DFT results

Task: estimate the r2SCAN+rVV10 result for the ZnO (10-10) [P63mc]/Al2O3 (01-12) [R-3c] interface (remark: this method missed its lab check).
Answer: band offset CBM(ZnO) − CBM(Al2O3) -4.50 eV

Q: What does r2SCAN+rVV10 give for the InAs (100) [F-43m]/GaSb (100) [F-43m] interface, lattice match 2 (remark: this method missed its lab check)?
A: The band offset CBM(InAs) − CBM(GaSb) is -0.86 eV.
As measured, the interface of GaSb with InAs has a conduction band offset of 0.88 eV (in size).

Task: estimate the r2SCAN+rVV10 with HSE06 band edges result for the InP (100) [F-43m]/ZnSe (100) [F-43m] interface, lattice match 2 (remark: this method missed its lab check).
Answer: band offset CBM(InP) − CBM(ZnSe) -0.86 eV

Q: What does r2SCAN+rVV10 with dielectric-dependent hybrid r2SCAN band edges give for the CuGaSe2 (110) [I-42d]/ZnSe (110) [F-43m] interface (remark: this method missed its lab check)?
A: The band offset CBM(CuGaSe2) − CBM(ZnSe) is -0.39 eV.

Q: What does HSE06 give for the ZnSnP2 (101) [I-42d]/CuInS2 (101) [I-42d] interface, lattice match 2 (remark: this method missed its lab check)?
A: The band offset CBM(ZnSnP2) − CBM(CuInS2) is 0.79 eV.

Q: What does r2SCAN+rVV10 with dielectric-dependent hybrid r2SCAN band edges give for the ZnSe (110) [F-43m]/Ge (110) [Fd-3m] interface (remark: this method missed its lab check)?
A: The band offset CBM(ZnSe) − CBM(Ge) is 0.40 eV.
Experimentally, the interface of Ge with ZnSe has a conduction band offset of 0.51 eV (ZnSe's edge is the higher, average of several measurements, amorphous and crystalline Ge, photoemission).

Task: estimate the r2SCAN+rVV10 with HSE06 band edges result for the GeTe (11-20) [R3m]/ZnGeP2 (110) [I-42d] interface.
Answer: band offset CBM(GeTe) − CBM(ZnGeP2) -0.490 eV

Q: What does r2SCAN+rVV10 with dielectric-dependent hybrid r2SCAN band edges give for F-43m InAs(110) on I-42d CuAlTe2(110) (remark: this method missed its lab check)?
A: The band offset CBM(InAs) − CBM(CuAlTe2) is -1.90 eV.

Q: What does r2SCAN+rVV10 with dielectric-dependent hybrid r2SCAN band edges give for the GaSb (100) [F-43m]/ZnTe (100) [F-43m] interface, lattice match 2 (remark: this method missed its lab check)?
A: The band offset CBM(GaSb) − CBM(ZnTe) is -1.10 eV.
As measured, the interface of GaSb with ZnTe has a conduction band offset of 1.25 eV (in size, crystalline ZnTe on GaSb(110), photoemission).

Q: What does r2SCAN+rVV10 with HSE06 band edges give for the RuSi (100) [P213]/BaMg2Bi2 (10-11) [P-3m1] interface?
A: The band offset CBM(RuSi) − CBM(BaMg2Bi2) is -0.39 eV.

Q: What does r2SCAN+rVV10 give for F-43m GaP(110) on I-42d CuInS2(110) (remark: this method missed its lab check)?
A: The band offset CBM(GaP) − CBM(CuInS2) is 1.08 eV.